With r2SCAN+U, we obtain for monoclinic BaCo(SeO3)2 [C2/c] a net magnetic moment of 0.00 μB per formula unit.
Calculations on rhombohedral AgSnTe2 [R-3m] with r2SCAN+rVV10 yield a net magnetic moment of 0.00 μB per formula unit.
Calculations on monoclinic BiGaHf2Ti4O16 [P2] with r2SCAN+rVV10 yield a net magnetic moment of 0.00 μB per formula unit.
With DFT-r2SCAN, we obtain for orthorhombic URhPtGaSi [Cmme] a net magnetic moment of 0.00 μB per formula unit.
Calculations on Zr4Sb3 [I-43d] with DFT-r2SCAN yield a net magnetic moment of 0.00 μB per formula unit.
Calculations on monoclinic CuTaWO7 [P2_1] with r2SCAN+rVV10 yield a net magnetic moment of 0.00 μB per formula unit.
With DFT-PBE, we obtain for tetragonal Pd4Bi [I4/m] a net magnetic moment of 0.00 μB per formula unit.
With PBE+U, we obtain for orthorhombic Be3CuO4 [Amm2] (remark: another spin order may be lower) a net magnetic moment of 1.00 μB per formula unit.